DFT results

Q: What does HSE06 hybrid DFT give for AgZnNbO4 [I-4, no. 82]?
A: The calculated electronic band gap is 3.72 eV.

Task: estimate the r2SCAN meta-GGA result for amorphous W50Ir40Ta10 (remark: a learned potential made the glass).
Answer: harmonic c_V at 500 K 0.132 kJ/(kg K) and harmonic c_V at 600 K 0.132 kJ/(kg K)

Q: What does r2SCAN meta-GGA give for the K/BP(001) metal-semiconductor junction?
A: The interfacial energy is 0.41 J/m².

Q: What does r2SCAN+U give for Sr4MoO6 [C2/c]?
A: The total magnetic moment per atom is 0.00 μB/atom.

Task: estimate the r2SCAN+rVV10 result for amorphous Sb36Te42Se22 (remark: a learned potential made the glass; this method failed its lab check; its conductivities tend to be low).
Answer: Allen-Feldman thermal conductivity at 600 K 0.166 W m-1 K-1

Q: What does HSE06 + spin-orbit coupling give for CB electrons in In3AsTe3 [Cm, no. 8]?
A: The S at carrier concentration 1e+18 cm⁻³ and T = 300 K is -188 μV/K and the S at carrier concentration 1e+19 cm⁻³ and T = 300 K is -64 μV/K.

Task: estimate the r2SCAN meta-GGA result for Sr2PdAl4Si3 [P-4m2, no. 115].
Answer: Pd NQCC (absolute value) 124 MHz and Pd NQR frequency ν_NQR (highest line) 37.1 MHz

Task: estimate the r2SCAN meta-GGA result for TaMoRhPt [Pmmm].
Answer: ρλ product along the least favorable axis 10.2 ×10⁻¹⁶ Ω m²